Calculated properties

At the r²SCAN level, CuAu4Zn3 (I4/mmm, #139) shows a volume of the unit cell (Z = 2) of 245.1 Å³.
At the rev-vdW-DF2 level, MnPtSe4 (C2/m, #12) shows a volume of the conventional unit cell of 245.6 Å³ and a number of atoms in the cell of 12.
At the EAM (force field) level, Ag5Cu (P4/mmm, #123) shows a unit cell volume of 98.32 Å³ and a number of atoms in the cell of 6.
At the optB88-vdW level, AgIn3Sb2Te2 (P-4m2, #115) shows a volume of the unit cell of 290.4 Å³ and a number of atoms in the cell of 8.
According to HSE, Cd3Zn2STe4 (Cm) has a unit cell volume of 610.9 Å³ and a number of formula units Z of 2.
According to r2SCAN+D4, Bi2SSeTe (R3m) has a conventional cell volume (hexagonal axes, 15 atoms) of 452.1 Å³.
According to GGA-PBEsol, NiCl3 (R-3c) has a volume of the conventional unit cell (hexagonal axes) of 443.6 Å³ and a number of formula units Z of 6.
At the r2SCAN+SOC level, BaGa4Zn3 (P4/mmm, #123) shows a unit cell volume of 161.6 Å³, a number of atoms in the cell of 8 and a volume per atom of 20.20 Å³.
According to r²SCAN, BaPd2H4 (I41/a) has a unit cell volume (28 atoms) of 351.7 Å³.
According to r²SCAN, In2Sn5 (Immm, #71) has a unit-cell volume (14 atoms) of 386.7 Å³.
According to GGA-PBEsol, In2Ga2S5Se (C2, #5) has a volume of the unit cell of 409.7 Å³, a number of formula units Z of 2 and a volume per atom of 20.49 Å³.
At the GGA-PBE level, WTa2 (P-3m1, #164) shows a cell volume V (Z = 1) of 52.36 Å³ and a volume per atom of 17.45 Å³.